{"formula": "orthorhombic CaGdLuO4", "sg": "Pnma", "xc": "r2SCAN", "ρ_calc [g/cm^3]": 7.67, "ΔE vs. competing phases [meV/atom]": 40, "cohesive energy (E_coh) [eV/atom]": 6.70}